Simulation summary

Q: What does DFT-r2SCAN give for NdZnSn [P63/mmc]?
A: The D(EF) with spin-orbit interaction is 0.18 per eV per atom.

Q: What does DFT-r2SCAN give for Mn1 Ni1 Te3 [#148]?
A: The D(EF) with spin-orbit interaction is 0.60 per eV per atom.

Task: estimate the DFT-r2SCAN result for Cr4 Ge1 N2 Sn1 [#187].
Answer: D(EF) with spin-orbit interaction 0.14 per eV per atom

Task: estimate the DFT-r2SCAN result for Ge2 Hf5 Sn1 [#140].
Answer: D(EF) with spin-orbit interaction 0.83 per eV per atom

Q: What does DFT-r2SCAN give for Sr3Al2HfO9 [P-3m1]?
A: The D(EF) with spin-orbit interaction is 0.33 per eV per atom.

Task: estimate the DFT-r2SCAN result for Ti4AuSiN2 [P-6m2].
Answer: D(EF) with spin-orbit interaction 0.39 per eV per atom

Task: estimate the r2SCAN+rVV10 result for Se1 Te3 V2 [#12].
Answer: D(EF) with spin-orbit interaction 0.47 per eV per atom

Task: estimate the DFT-r2SCAN result for Ga3 Pt1 Zr3 [#12].
Answer: D(EF) with spin-orbit interaction 0.48 per eV per atom

Task: estimate the DFT-r2SCAN result for Ir4 Ni1 W3 [#139].
Answer: D(EF) with spin-orbit interaction 0.52 per eV per atom and atomization energy per atom with SOC 6.86 eV atom⁻¹

Q: What does DFT-r2SCAN give for Mg1 Pd9 Ta2 [#139]?
A: The D(EF) with spin-orbit interaction is 0.25 per eV per atom.

Task: estimate the DFT-r2SCAN result for Au7 Ge2 K4 [#166].
Answer: D(EF) with spin-orbit interaction 0.23 per eV per atom

Q: What does DFT-r2SCAN give for Te4 V3 [#12]?
A: The D(EF) with spin-orbit interaction is 0.60 per eV per atom.

Task: estimate the DFT-r2SCAN result for Co4 Hf1 Sc1 [#216].
Answer: D(EF) with spin-orbit interaction 0.90 per eV per atom and atomization energy per atom with SOC 5.03 eV atom⁻¹

Task: estimate the DFT-r2SCAN result for Ta3S5 [P1].
Answer: D(EF) with spin-orbit interaction 0.05 per eV per atom and atomization energy per atom with SOC 5.88 eV atom⁻¹

Task: estimate the DFT-r2SCAN result for Co1 Fe3 Pt12 [#123].
Answer: D(EF) with spin-orbit interaction 0.78 per eV per atom and atomization energy per atom with SOC 5.25 eV atom⁻¹

Task: estimate the DFT-r2SCAN result for Au6 Ga1 Mg5 [#71].
Answer: D(EF) with spin-orbit interaction 0.26 per eV per atom

Q: What does DFT-r2SCAN give for Au1 Fe3 Pd4 [#51]?
A: The D(EF) with spin-orbit interaction is 0.55 per eV per atom.

Task: estimate the r2SCAN+U result for Ac3 Cu1 Mn2 O9 [#164].
Answer: D(EF) with spin-orbit interaction 0.06 per eV per atom

Task: estimate the DFT-r2SCAN result for Ba4Au [Pm-3m].
Answer: D(EF) with spin-orbit interaction 0.67 per eV per atom

Q: What does DFT-r2SCAN give for Nb6GaSn [Pm-3]?
A: The D(EF) with spin-orbit interaction is 1.19 per eV per atom.

Task: estimate the DFT-r2SCAN result for Au4 Nb1 Ta1 [#65].
Answer: D(EF) with spin-orbit interaction 0.58 per eV per atom

Task: estimate the DFT-r2SCAN result for P1 Sc1 Te1 Zr1 [#160].
Answer: D(EF) with spin-orbit interaction 0.18 per eV per atom

Task: estimate the DFT-r2SCAN result for Pt4 Sb3 Sn1 [#25].
Answer: D(EF) with spin-orbit interaction 0.38 per eV per atom

Q: What does DFT-r2SCAN give for Al9 Pt4 Sc11 [#65]?
A: The D(EF) with spin-orbit interaction is 0.44 per eV per atom and the atomization energy per atom with SOC is 4.87 eV atom⁻¹.